First-principles data

We ran revTPSS on AlKSe2 [I4/mcm] (ε_biax = +1.2% in the (001) plane) and found that its absorption edge at α = 10 μm⁻¹ is 4.009 eV, its 589 nm reflectivity is 16.99 %, its real part of the complex refractive index at 589 nm is 2.403, its 589 nm extinction coefficient is 0.000, its real part of the complex refractive index at 193 nm is 2.020 and its 193 nm extinction coefficient is 2.078.
When PtS3SeSn [Pm] is calculated with r²SCAN+rVV10, the absorption edge at α = 10 μm⁻¹ is 1.680 eV, the 589 nm reflectivity is 37.27 %, the real part of the complex refractive index at 589 nm is 3.975, the 589 nm extinction coefficient is 0.772, the real part of the complex refractive index at 193 nm is 2.107 and the 193 nm extinction coefficient is 1.897.
As measured, GeSe2 (phase not stated) has a refractive index of 3.32 (at 589 nm, greatest principal value). When GeSe2 [I-42d] is calculated with evGW@r²SCAN, the absorption edge at α = 10 μm⁻¹ is 3.646 eV, the 589 nm reflectivity is 20.20 %, the real part of the complex refractive index at 589 nm is 2.633, the 589 nm extinction coefficient is 0.000, the real part of the complex refractive index at 193 nm is 2.397 and the 193 nm extinction coefficient is 2.184.
We ran mBJ on LiNa2PSe4 [I-4] and found that its absorption edge at α = 10 μm⁻¹ is 3.908 eV, its 589 nm reflectivity is 14.01 %, its real part of the complex refractive index at 589 nm is 2.196, its 589 nm extinction coefficient is 0.000, its real part of the complex refractive index at 193 nm is 2.087 and its 193 nm extinction coefficient is 0.528.
We ran r²SCAN on InN5Sc2Y2 [Imm2] and found that its absorption edge at α = 10 μm⁻¹ is 2.141 eV, its 589 nm reflectivity is 30.49 %, its real part of the complex refractive index at 589 nm is 3.406, its 589 nm extinction coefficient is 0.431, its real part of the complex refractive index at 193 nm is 2.451 and its 193 nm extinction coefficient is 1.657.
When InWN3 [Pmc21] is calculated with GGA-PBEsol, the absorption edge at α = 10 μm⁻¹ is 1.858 eV, the 589 nm reflectivity is 43.67 %, the real part of the complex refractive index at 589 nm is 4.644, the 589 nm extinction coefficient is 1.060, the real part of the complex refractive index at 193 nm is 2.181 and the 193 nm extinction coefficient is 1.879.
When CdHg3S7Zn3 [R3m] is calculated with GGA-PBEsol, the absorption edge at α = 10 μm⁻¹ is 2.185 eV, the 589 nm reflectivity is 25.24 %, the real part of the complex refractive index at 589 nm is 2.948, the 589 nm extinction coefficient is 0.432, the real part of the complex refractive index at 193 nm is 1.995 and the 193 nm extinction coefficient is 1.796.
When AgCl6FrGaK [F-43m] is calculated with HSE, the absorption edge at α = 10 μm⁻¹ is 4.668 eV, the 589 nm reflectivity is 8.710 %, the real part of the complex refractive index at 589 nm is 1.837, the 589 nm extinction coefficient is 0.000, the real part of the complex refractive index at 193 nm is 2.075 and the 193 nm extinction coefficient is 0.387.